Formula & Space group & Theory & Remark & Result \\
\hline
Mg3Be4S3Te4 & R3m & DFT (PBEsol) & - & unit-cell volume (hexagonal axes) 947.0 Å³; number of formula units Z 3 \\
ZnCd$_{3}$Se$_{4}$ & P3m1 & DFT-LDA & - & unit-cell volume 208.5 Å³; number of formula units Z 1 \\
MnLa$_{2}$CdO$_{6}$ & R-3 & r2SCAN meta-GGA & - & unit-cell volume (hexagonal axes) 387.1 Å³; number of formula units Z 3; volume per atom 12.90 Å³ \\
CdSiO$_{3}$ & Cm & MACE-MPA-0 (machine-learned potential) & - & unit-cell volume (20 atoms) 233.8 Å³ \\
GaIn$_{3}$SbAs$_{3}$ & P3m1 & DFT (PBEsol) & - & unit-cell volume 226.7 Å³; number of atoms in the cell 8 \\
MgC$_{6}$ & P6/mmm & PET-OMat-S (machine-learned potential) & - & unit-cell volume 123.5 Å³; number of formula units Z 1; volume per atom 17.64 Å³ \\
(P3N3Br2Cl4)(Br2) & Cm & r2SCAN+D4 & - & unit-cell volume (Z = 2) 734.4 Å³ \\
NaTl-type LiCd & Fd-3m & r2SCAN meta-GGA & - & unit-cell volume (16 atoms) 296.5 Å³; volume per atom 18.53 Å³ \\
NbBiSe$_{2}$Br$_{5}$ & F222 & r2SCAN+D4 & - & unit-cell volume 2322 Å³; number of atoms in the cell 72; volume per atom 32.25 Å³ \\
SnKP & P3m1 & HSEsol & - & unit-cell volume (Z = 1) 86.70 Å³; volume per atom 28.90 Å³ \\
Ti$_{2}$HfScC$_{4}$ & P2/m & DFT (PBEsol) & - & unit-cell volume (Z = 1) 88.21 Å³ \\
La4O4BrClI2 & I4mm & r2SCAN meta-GGA & doubtful: it relaxed to a cell whose proportions differ from the given one's by over 8% & unit-cell volume 581.2 Å³; number of formula units Z 2 \\
SrNi4Bi12 & Im-3 & r2SCAN+rVV10 & - & unit-cell volume 894.9 Å³; number of formula units Z 2 \\
La24In7SbO48 & Cm & HSEsol & - & unit-cell volume (Z = 2) 2568 Å³ \\
Sn$_{2}$CdBeSb$_{4}$ & I-4 & r2SCAN meta-GGA & - & unit-cell volume (Z = 2) 502.4 Å³ \\
Hf$_{2}$ZrS$_{2}$Se$_{4}$ & P-3m1 & r2SCAN+rVV10 & - & unit-cell volume 219.5 Å³; number of atoms in the cell 9; volume per atom 24.39 Å³ \\
AuPdO$_{2}$ & R-3m & HSE06 hybrid DFT & - & unit-cell volume (hexagonal axes, Z = 3) 171.8 Å³ \\
AlLiNa$_{2}$F$_{6}$ & Fm-3m & r2SCAN0 & - & unit-cell volume (Z = 4) 412.0 Å³; volume per atom 10.30 Å³ \\
CoSc$_{2}$Mg & P4/mmm & r2SCAN meta-GGA & - & unit-cell volume (Z = 1) 79.28 Å³ \\
Zr$_{8}$As$_{3}$P & I4mm & MACE-MPA-0 (machine-learned potential) & - & unit-cell volume 454.1 Å³; number of formula units Z 2; volume per atom 18.92 Å³ \\
Al$_{2}$In$_{3}$As$_{2}$Sb$_{3}$ & Imm2 & PET-OMAD-S+D3(BJ) (machine-learned potential) & - & unit-cell volume (20 atoms) 574.9 Å³ \\
layered perovskite Ti$_{2}$La$_{2}$O$_{7}$ & P2$_{1}$ & HSE06 hybrid DFT & - & unit-cell volume 557.0 Å³; number of atoms in the cell 44 \\
ZrTaC & C2/m & DFT (PBEsol) & - & unit-cell volume (Z = 4) 180.0 Å³ \\
GaIn$_{3}$P$_{2}$Sb$_{2}$ & Cm & PET-MAD-S 1.6+D3(BJ) (machine-learned potential) & - & unit-cell volume 449.1 Å³; number of formula units Z 2 \\
B$_{2}$SbP & P-4m2 & DFT (PBEsol) & - & unit-cell volume (4 atoms) 57.95 Å³; volume per atom 14.49 Å³ \\
Ag$_{4}$SrBaAs$_{4}$ & I4$_{1}$/amd & PET-OMAD-S (machine-learned potential) & - & unit-cell volume (40 atoms) 885.6 Å³ \\
SO3 & Ama2 & rev-vdW-DF2 & - & unit-cell volume (Z = 4) 208.0 Å³; volume per atom 13.00 Å³ \\
K2Ag2GeSe4 & Fddd & PET-OMAD-S (machine-learned potential) & - & unit-cell volume 1933 Å³; number of atoms in the cell 72; volume per atom 26.85 Å³ \\
osbornite (TiN) & - & DFT-LDA & - & unit-cell volume (Z = 4) 73.15 Å³ \\
Ag$_{3}$AuSc$_{2}$ & P4mm & r2SCAN meta-GGA & - & unit-cell volume 110.9 Å³; number of formula units Z 1 \\
monoclinic BiBaO$_{3}$ & C2/m & r2SCAN meta-GGA & - & unit-cell volume 332.3 Å³; number of formula units Z 4 \\
MoTl$_{6}$O$_{12}$ & R-3 & r2SCAN meta-GGA & - & unit-cell volume (hexagonal axes) 775.2 Å³; number of atoms in the cell 57 \\